r2SCAN meta-GGA predicts that YSc2CuAl3Ge2 (Amm2) has an energy above hull of 9 meV/atom, a cohesive energy of 4.54 eV/atom, a states at Fermi level of 0.41 per eV per atom, an unenhanced Sommerfeld coefficient of 8.73 mJ/(mol K²) and a density of 4.81 g/cm³.
r2SCAN meta-GGA gives Pt₈In₂As (P4/mmm) an energy above hull of 0.0 meV/atom, a cohesive energy of 5.24 eV/atom, a states at Fermi level of 0.49 per eV per atom, an unenhanced Sommerfeld coefficient of 12.9 mJ/(mol K²), a density of 17.24 g/cm³ and a formation energy with spin-orbit coupling of -0.376 eV/atom.
r²SCAN+rVV10 gives FeMo₂Te₄ (P1) an energy above hull of 64 meV/atom, a cohesive energy of 4.05 eV/atom, a states at Fermi level of 0.15 per eV per atom, an unenhanced Sommerfeld coefficient of 2.52 mJ/(mol K²), a density of 7.21 g/cm³ and a formation energy with spin-orbit coupling of -0.194 eV/atom.
r²SCAN+rVV10 gives H5Se (Cm) an energy above hull of 63 meV/atom, a cohesive energy of 2.34 eV/atom, a states at Fermi level of 0.07 per eV per atom, an unenhanced Sommerfeld coefficient of 1.02 mJ/(mol K²) and a density of 1.87 g/cm³.
r2SCAN meta-GGA gives RuZn₈ (I4/mmm) an energy above hull of 98 meV/atom, a cohesive energy of 2.04 eV/atom, a states at Fermi level of 0.31 per eV per atom, an unenhanced Sommerfeld coefficient of 6.48 mJ/(mol K²) and a density of 8.36 g/cm³.
r2SCAN meta-GGA predicts that Ba₆Au₅Ge (Cmmm) has an energy above hull of 42 meV/atom, a cohesive energy of 3.50 eV/atom, a states at Fermi level of 0.83 per eV per atom, an unenhanced Sommerfeld coefficient of 23.4 mJ/(mol K²), a density of 8.12 g/cm³ and a formation energy with spin-orbit coupling of -0.720 eV/atom.
r2SCAN meta-GGA gives Ca₃YB₂₄ (Cmmm) an energy above hull of 0.0 meV/atom, a cohesive energy of 6.16 eV/atom, a states at Fermi level of 0.05 per eV per atom, an unenhanced Sommerfeld coefficient of 3.4 mJ/(mol K²) and a density of 2.78 g/cm³.
r2SCAN meta-GGA predicts that HfAlSi (Cmcm) has an energy above hull of 63 meV/atom, a cohesive energy of 5.39 eV/atom, a states at Fermi level of 0.43 per eV per atom, an unenhanced Sommerfeld coefficient of 3.06 mJ/(mol K²), a density of 7.88 g/cm³ and a formation energy with spin-orbit coupling of -0.512 eV/atom.